{"formula": "Ag2Zn5Al", "sg": "I4/mmm", "xc": "MACE-MPA-0 (machine-learned potential)", "E_f [eV/atom]": -0.01}
{"formula": "tetragonal In7Ir2Y", "sg": "I4/mmm, #139", "xc": "r2SCAN meta-GGA", "yttrium 4d density of states at the Fermi energy per eV per yttrium atom": 0.70, "iridium 5d density of states at the Fermi energy per eV per iridium atom": 0.62, "indium 5s density of states at the Fermi energy per eV per indium atom": 0.047, "indium 5p density of states at the Fermi energy per eV per indium atom": 0.31}
{"formula": "monoclinic In3PtPd", "sg": "P2/m, #10", "xc": "mBEEF", "remark": "doubtful: it includes the strain energy of another functional's geometry", "E_f [eV/atom]": -0.58}
{"formula": "orthorhombic Ti2PdBa4O10", "sg": "Cmce, #64", "case": "at 300 K", "xc": "r2SCAN meta-GGA", "50% thermal conductivity accumulation frequency at 100 nm grain size [cm^-1]": 70, "90% thermal conductivity accumulation frequency at 100 nm grain size [cm^-1]": 378}
{"formula": "monoclinic C4H8N2O3", "sg": "P21/c, #14", "xc": "r2SCAN+SOC", "spin-orbit-induced spin splitting in the valence band [meV]": 0.00, "spin-splitting parameter α of the valence band [eV Å]": 0.00, "energy separation of the spin-split conduction bands [meV]": 0.00, "coefficient α of the linear-in-k spin splitting in the conduction band [eV Å]": 0.00}
{"formula": "BaVSe3", "sg": "Cmc21", "xc": "HSE06 hybrid DFT", "calculated band gap [eV]": 0.15}
{"formula": "NaInO2", "sg": "R-3m", "case": "electrons", "xc": "r2SCAN+SOC", "Seebeck coefficient S at T = 600 K and doping concentration 1e+18 cm⁻³ [uV/K]": -430, "Seebeck coefficient S at T = 600 K and doping concentration 1e+19 cm⁻³ [uV/K]": -238, "Seebeck coefficient S at T = 600 K and doping concentration 1e+20 cm⁻³ [uV/K]": -84}
{"formula": "cubic SnTe", "xc": "vdW-DF3-opt2", "C33 [GPa]": 128, "C44 [GPa]": 16.3, "C66 [GPa]": 16.3, "measured": "C44 11.72 GPa (298 K)"}
{"formula": "NbAu3", "sg": "P4/nmm", "xc": "MACE-MPA-0 (machine-learned potential)", "lowest q = 0 optical phonon frequency ν_opt (minus sign if imaginary) [cm^-1]": 41.40}
{"formula": "orthorhombic Rb2PO3F", "sg": "Pnma, #62", "xc": "r2SCAN meta-GGA", "square root of the per-axis mean-square displacement (MSD) of Rb at 298 K [angstrom]": 0.146, "square root of the per-axis mean-square displacement (MSD) of P at 298 K [angstrom]": 0.116, "square root of the per-axis mean-square displacement (MSD) of O at 298 K [angstrom]": 0.175, "square root of the per-axis mean-square displacement (MSD) of F at 298 K [angstrom]": 0.207}
{"formula": "tetragonal NiFe3Mn", "sg": "I4mm, #107", "xc": "MEAM (force field)", "lowest q = 0 optical phonon frequency ν_opt (minus sign if imaginary) [cm^-1]": 157.2}
{"formula": "monoclinic NaSCN·2H2O", "sg": "C2/c, #15", "case": "hole-type charge carriers", "xc": "HSE06+SOC", "maximum power factor per unit relaxation time (PF/τ) at 300 K [×10¹⁰ W/(m K² s)]": 5.0, "maximum power factor per unit relaxation time (PF/τ) at 600 K [×10¹⁰ W/(m K² s)]": 5.5, "maximum power factor per unit relaxation time (PF/τ) at 900 K [×10¹⁰ W/(m K² s)]": 5.7}
{"formula": "tetragonal CuRu3Ca2Ge4", "sg": "P-4m2, #115", "xc": "r2SCAN meta-GGA", "elastic constant C11 [GPa]": 167, "elastic constant C12 [GPa]": 56.4, "elastic constant C13 [GPa]": 80.3, "elastic constant C33 [GPa]": 151, "elastic constant C44 [GPa]": 51.0, "elastic constant C66 [GPa]": 48.7}
{"formula": "LiInS2", "sg": "Pna21", "xc": "r2SCAN meta-GGA", "square root of the per-axis mean-square displacement (MSD) of Li at 0 K [angstrom]": 0.093, "square root of the per-axis mean-square displacement (MSD) of In at 0 K [angstrom]": 0.042, "square root of the per-axis mean-square displacement (MSD) of S at 0 K [angstrom]": 0.055}
{"formula": "monoclinic VHfAlO6", "sg": "P2/c, #13", "xc": "r2SCAN meta-GGA", "net spin moment [Bohr magnetons per atom]": 0.00}
{"formula": "amorphous Al0.4O0.6", "case": "Pt at an interstitial site (Pt_i), mean over sites", "xc": "HSE06 hybrid DFT", "remark": "this method failed its lab check; a learned potential made the glass", "(3+/2+) CTL above the VBM [eV]": 0.22, "(3+/2+) CTL below the CBM [eV]": 5.25, "(2+/1+) CTL above the VBM [eV]": 2.26, "(2+/1+) CTL below the CBM [eV]": 3.20, "(1+/0) CTL above the VBM [eV]": 2.20, "(1+/0) CTL below the CBM [eV]": 3.26}